Computed values

Calculations on chalcopyrite SnCdP<sub>2</sub> with r²SCAN+rVV10 yield a density of 4.82 g/cm³, an energy above competing phases of -31 meV/atom and a cohesive energy of 3.14 eV/atom. In experiments on SnCdP2 (I-42d), the density is 4.853 g/cm³ (chalcopyrite, X-ray). Calculations on Ag at the Hg position (next to 3 Se and 1 Te) in rhombohedral ordered HgSe<sub>0.5</sub>Te<sub>0.5</sub> (R3m) (1 out of 14) with r²SCAN (remark: doubtful) yield a substitution energy of 0.49 eV. Calculations on EuHgPb (P63mc) with r²SCAN yield a magnetic moment of 0.00 μB/atom. With SevenNet-l3i5 (machine-learned potential), we obtain for cubic TaGe (F-43m) a volume of 24.9 Å³/atom. With PBE, we obtain for wurtzite MgO (P63mc) (on the lattice of ZnO) a calculated band gap of 3.74 eV. As measured, unstrained MgO (magnesia, Fm-3m) has a band gap of 7.8 eV. Calculations on hexagonal AgBaAs (P6<sub>3</sub>/mmc) with HSE06 yield a calculated least direct gap of 0.59 eV and a density of 6.34 g/cm³. Calculations on MoSi2-type Ti2Pd (I4/mmm) (-0.75% biaxial strain in the (001) plane) with PBEsol yield a resistivity at 300 K of 15.3 μΩ cm. Calculations on monoclinic Cu<sub>3</sub>KTe<sub>2</sub> (C2/m) with r²SCAN yield a magnetic moment of 0.00 μB/atom. Calculations on alpha-LiAlO2 (R-3m) (+2.25% shear strain between [0001] and [1-100]) with PBEsol yield a mean distance to the nearest neighbour of 1.951 Å, a shortest distance from Li to its first shell of neighbours of 2.066 Å and a longest distance from Li to its first shell of neighbours of 2.122 Å. Calculations on LiFePd6 (Fm-3m) with PBE yield a density of 9.96 g/cm³, an energy above competing phases of -8 meV/atom, a cohesive energy of 3.79 eV/atom and a states at Fermi level of 1.01 per eV per atom. With r²SCAN fit to orders, Monte Carlo, we obtain for tetragonal HgGd<sub>2</sub>Se<sub>4</sub> (I-42d) (transition: Néel) a Néel temperature by the fit to orders of 2 K. Calculations on monoclinic Sn<sub>2</sub>La<sub>3</sub>Si (C2/c) with r²SCAN yield a formation energy of -0.84 eV/atom. With PBE+D3(BJ), we obtain for a two-dimensional (2D) nanosheet of tetragonal SnCuO<sub>2</sub> (P4mm) (layer count 4) a mean distance to the nearest neighbour of 2.029 Å, a height between the outermost atoms of 14.09 Å and a mean spacing of the layers of 4.188 Å. With r²SCAN, we obtain for orthorhombic CoVB<sub>3</sub> (Cmcm) a width of the hyperbolic range of photon energy of 0.00 eV, a chroma C* of 2, a lightness L* of 77, a redness a* of 2, a yellowness b* of -1 and a least plasma energy over polarisations of 2.70 eV. Calculations on CuVF8 (P-1) with r²SCAN+U yield a largest atomic moment of 1.17 μB, a magnetisation of 0.00 T and a lead of parallel spins over the best other order of -119 meV per magnetic atom. With HSE06, we obtain for monoclinic MnCdTe<sub>2</sub> (Cm) ([100] axis strained by +3%, remaining dimensions unchanged) a largest spin moment on one atom of 4.447 μB.